DFT-r2SCAN gives the 99Ru Mössbauer spectrum of Ra4La2RuSbO12 [R-3m] a ruthenium isomer shift referenced to metallic ruthenium of 0.07 mm/s, a Ru quadrupole interaction eQV_zz of 0.01 mm/s, a ruthenium electric field gradient (V$_{zz}$) of 0.159 ×10²¹ V/m² and an asymmetry parameter η of the Ru EFG tensor of 0.36.
DFT-r2SCAN predicts that the 99Ru Mössbauer spectrum of tetragonal HfRu$_{4}$Sn$_{3}$ [I4/mmm, #139] has a ruthenium isomer shift referenced to metallic ruthenium of -0.66 mm/s, a Ru quadrupole interaction eQV_zz of 0.05 mm/s, a ruthenium electric field gradient (V$_{zz}$) of 0.68 ×10²¹ V/m² and an asymmetry parameter η of the Ru EFG tensor of 0.53.
DFT-r2SCAN gives the 99Ru Mössbauer spectrum of tetragonal Ti$_{2}$RuPt [P4/mmm, #123] a ruthenium isomer shift referenced to metallic ruthenium of -0.02 mm/s, a Ru quadrupole interaction eQV_zz of -0.11 mm/s, a ruthenium electric field gradient (V$_{zz}$) of -1.47 ×10²¹ V/m² and an asymmetry parameter η of the Ru EFG tensor of 0.00.
DFT-r2SCAN gives the 99Ru Mössbauer spectrum of ZrMnRu2 [P4/mmm] a ruthenium isomer shift referenced to metallic ruthenium of -0.14 mm/s, a Ru quadrupole interaction eQV_zz of -0.38 mm/s, a ruthenium electric field gradient (V$_{zz}$) of -4.89 ×10²¹ V/m² and an asymmetry parameter η of the Ru EFG tensor of 0.28.